Crystal & Symmetry & System & Theory & Result \\
\hline
CoRh$_2$Zn & Fm-3m & - & r²SCAN & E$_f$ -0.21 eV per atom \\
Sn$_3$ZnO$_4$ & Pmm2 & two-dimensional structure, 3L & LDA & cleavage energy 0.37 J/m^2 \\